Compound	Symmetry	System	Theory	Remark	Result
Pb4CdSTe4	R-3m, #166	+3% [1-100] uniaxial strain, lateral dimensions fixed	DFT (r2SCAN)	-	lowest optical-branch frequency at the BZ center (negative for an imaginary mode) -32.08 1/cm
In3Al2P5	I-4m2, #119	+2% (001) biaxial strain	r²SCAN+D4	-	lowest optical-branch frequency at the BZ center (negative for an imaginary mode) 60.30 1/cm; relative permittivity ε_r (electronic contribution, averaged over directions) 8.670; direction-averaged n(0) 2.945
TiNbW2N4	Amm2	-	DFT (PBEsol)	-	lowest optical-branch frequency at the BZ center (negative for an imaginary mode) 167.7 1/cm; electron-phonon interaction constant lambda 0.290; mean free path of electrons at 300 K 8.554 nm
TiZnAl	P-6m2, #187	-	optPBE-vdW	-	lowest optical-branch frequency at the BZ center (negative for an imaginary mode) 102.6 1/cm
YAgSeS	P3m1	-	DFT (PBEsol)	-	lowest optical-branch frequency at the BZ center (negative for an imaginary mode) 15.57 1/cm; relative permittivity ε_r (electronic contribution, averaged over directions) 8.100; direction-averaged n(0) 2.846; optical anisotropy Δn (n_e − n_o) -0.052
Be2Zn3S4Se	I-4m2	-	r²SCAN+D4	-	lowest optical-branch frequency at the BZ center (negative for an imaginary mode) 73.88 1/cm; relative permittivity ε_r (electronic contribution, averaged over directions) 5.380; direction-averaged n(0) 2.320; optical anisotropy Δn (n_e − n_o) 0.017
YZrZnCd	I4/mmm	-	DFT (r2SCAN)	-	lowest optical-branch frequency at the BZ center (negative for an imaginary mode) 63.07 1/cm
Ag5In	P4/mmm	-	DFT (PBEsol)	-	lowest optical-branch frequency at the BZ center (negative for an imaginary mode) 68.22 1/cm
CaWO4	I41/a	-	PET-OMat-S (machine-learned potential)	-	lowest optical-branch frequency at the BZ center (negative for an imaginary mode) 68.63 1/cm
GaSb3N3As	P3m1, #156	-	HSE12s	-	lowest optical-branch frequency at the BZ center (negative for an imaginary mode) 14.69 1/cm
Cs2Rb2BeAsP	R3m, #160	biaxially strained by +2.25% in the (0001) plane, cell otherwise fixed	DFT (PBEsol)	-	lowest optical-branch frequency at the BZ center (negative for an imaginary mode) 30.32 1/cm
InBNP	R3m, #160	at 10 GPa	DFT (r2SCAN)	-	lowest optical-branch frequency at the BZ center (negative for an imaginary mode) 142.8 1/cm; lattice thermal conductivity at 300 K, averaged over x, y and z 91.29 W/(m·K); κ_L (⊥ c, 300 K) 106.3 W/(m·K); lattice thermal conductivity in the c direction at 300 K 61.31 W/(m·K); isotropic average of the lattice thermal conductivity tensor at 300 K in the absence of isotopic disorder 93.16 W/(m·K)
beta-V2O5	-	+2.4% [100] uniaxial strain, lateral dimensions fixed	r²SCAN+D3(BJ)	-	lowest optical-branch frequency at the BZ center (negative for an imaginary mode) 87.53 1/cm
Ba3S2Se	P-3m1, #164	-	DFT (r2SCAN)	-	lowest optical-branch frequency at the BZ center (negative for an imaginary mode) 62.27 1/cm; lattice thermal conductivity at 300 K, averaged over x, y and z 4.320 W/(m·K); κ_L (⊥ c, 300 K) 4.158 W/(m·K); lattice thermal conductivity in the c direction at 300 K 4.643 W/(m·K); isotropic average of the lattice thermal conductivity tensor at 300 K in the absence of isotopic disorder 4.353 W/(m·K)
AuSn	P6/mmm	-	hybrid DFT (HSE06)	doubtful: it relaxed to a cell whose proportions differ from the given one's by over 8%	lowest optical-branch frequency at the BZ center (negative for an imaginary mode) -58.45 1/cm
trirutile ZnTa2O6	-	-	DFT (r2SCAN)	-	lowest optical-branch frequency at the BZ center (negative for an imaginary mode) 28.61 1/cm; relative permittivity ε_r (electronic contribution, averaged over directions) 5.095; direction-averaged n(0) 2.257; optical anisotropy Δn (n_e − n_o) 0.079
TeCl3	Cm, #8	-	optB88-vdW	-	lowest optical-branch frequency at the BZ center (negative for an imaginary mode) 41.92 1/cm
α-Ti	P63/mmc, #194	-	PET-OMat-S (machine-learned potential)	-	lowest optical-branch frequency at the BZ center (negative for an imaginary mode) 154.3 1/cm
TaZrCrMo3	R3m	on the lattice of HfZrCrMo3	DFT (PBEsol)	-	lowest optical-branch frequency at the BZ center (negative for an imaginary mode) 122.0 1/cm
Rb3AuI2	I4/mmm, #139	-	hybrid DFT (HSE06)	-	lowest optical-branch frequency at the BZ center (negative for an imaginary mode) 19.40 1/cm
PtCu6Al7	P2/m, #10	-	DFT (PBEsol)	-	lowest optical-branch frequency at the BZ center (negative for an imaginary mode) 76.82 1/cm
MgCu2SnTe4	P-42m, #111	-	DFT (r2SCAN)	metallic, and in good metals electrons carry most of the heat; the lattice part leaves out scattering by electrons, so may be too high	lowest optical-branch frequency at the BZ center (negative for an imaginary mode) 50.87 1/cm; lattice thermal conductivity at 300 K, averaged over x, y and z 7.063 W/(m·K); κ_L (⊥ c, 300 K) 7.516 W/(m·K); lattice thermal conductivity in the c direction at 300 K 6.156 W/(m·K); isotropic average of the lattice thermal conductivity tensor at 300 K in the absence of isotopic disorder 7.210 W/(m·K)
Ta4N3	I4/mmm	-	DFT (r2SCAN)	-	lowest optical-branch frequency at the BZ center (negative for an imaginary mode) 82.70 1/cm
Sr4Te3	R-3m	+1% uniaxial strain along [11-20]	PET-MAD-S 1.6 (machine-learned potential)	-	lowest optical-branch frequency at the BZ center (negative for an imaginary mode) 36.41 1/cm
LaCu2Ga3	P6/mmm	+1.6% biaxial strain in the (10-10) plane	DFT (PBEsol)	-	lowest optical-branch frequency at the BZ center (negative for an imaginary mode) 75.72 1/cm
Cu2Au2Ag	C2/c, #15	+1.5% (001) biaxial strain	DFT (PBEsol)	-	lowest optical-branch frequency at the BZ center (negative for an imaginary mode) 38.24 1/cm
Sc2TiN2	Immm, #71	-	PET-OMat-S (machine-learned potential)	-	lowest optical-branch frequency at the BZ center (negative for an imaginary mode) 203.3 1/cm
MgScPtAu	F-43m, #216	-	HISS	-	lowest optical-branch frequency at the BZ center (negative for an imaginary mode) 63.01 1/cm
Ba2CaTcO6	I4/m, #87	-	DFT (PBEsol)	-	lowest optical-branch frequency at the BZ center (negative for an imaginary mode) -59.63 1/cm
N	P63/mmc, #194	-	rev-vdW-DF2	-	lowest optical-branch frequency at the BZ center (negative for an imaginary mode) -51.75 1/cm
MgAgNiAl	F-43m, #216	-	PET-OMat-S (machine-learned potential)	-	lowest optical-branch frequency at the BZ center (negative for an imaginary mode) 110.9 1/cm
EuMnSbF	Pmmn, #59	-	DFT (PBEsol)	-	lowest optical-branch frequency at the BZ center (negative for an imaginary mode) 59.24 1/cm